DFT results

compound, symmetry, system, functional, remark, result
Sr3Co2O6(11-23) slab, R-3c, -, the study of adsorption in HSE06 (starting from r²SCAN's structures), -, HSE06 adsorption energy of H -2.25 eV
CaYCu, Cmcm, -, r²SCAN+rVV10, -, atomic volume 28.1 Å³/atom
ScRhAl2, Cmcm, -, r²SCAN, -, calculated E_gap 0.00 eV
Ni3SnSe2S2, C2, -, r²SCAN, -, shear modulus of elasticity 22.4 GPa; Young's modulus 59.7 GPa; Poisson ratio 0.33; ρ 5.46 g/cc; bulk modulus of elasticity 58.4 GPa; universal elastic anisotropy index 1.1
ZnAl2GeN4, I-42m, -, HSE06, -, calculated E_gap 4.20 eV
BaIr3Zn2, P6/mmm, -, r²SCAN, -, C_abs/V of a small sphere in water (400–700 nm) 20 μm²/μm³; C_abs/V of a small sphere in water (700–1350 nm) 3.3 μm²/μm³
TlCuMn2Cl6, C2/c, -, r²SCAN+U+rVV10, -, convex hull distance ΔE_hull 111 meV atom⁻¹; ρ 3.69 g/cc; E_form (SOC) -1.216 eV atom⁻¹
BaAs, P6_3/mmc, -, optPBE-vdW, -, DOS within ~0.2 eV of E_F 0.821 states/eV per atom; mean magnitude of the group velocity on the Fermi surface 2.841 10⁵ m/s
KMoO2, R-3m, -, r²SCAN+U, -, net magnetization 0.00 μB/atom
Ba6RhN2Br3, C2/m, -, r²SCAN+rVV10, -, energy separation between the two highest valence bands 0.01 eV
Li3Mg6Sb3N2, P-3m1, -, HSE06, -, calculated E_gap 0.00 eV
NaTlFe2Se4, C2, at the lattice parameters of NaTlFe2S4, mTASK, -, calculated minimum direct band gap 1.038 eV
V7Cr, I4/mmm, ε_biax = +3% in the (001) plane, PET-MAD-S 1.6 (machine-learned potential), without LO-TO splitting, maximum zone-center phonon frequency (no LO-TO splitting) 264 cm⁻¹
BeSiAsP, I212121, "C on P's site, in the growth that favours it most", r²SCAN with HSE06 band edges, -, defect formation energy of the 0 charge state for E_F at the valence band edge 2.42 eV; defect formation energy of the -1 charge state for E_F at the valence band edge 2.48 eV
CaIrPt, Imma, -, r²SCAN, -, "unscreened intraband plasma energy 4.23 eV; minimum principal-axis bare plasma energy ħω_p,min 3.83 eV; localised surface plasmon Q factor (−ε_1/ε_2) for 633 nm light 0.52; solar absorptance at zero transmittance 34 %; T_lum (film thickness 10 nm) 21 %; energy width ΔE of the hyperbolic window 0.00 eV"
Zr6CrSb2, P-62m, -, r²SCAN, -, E_f -0.48 eV atom⁻¹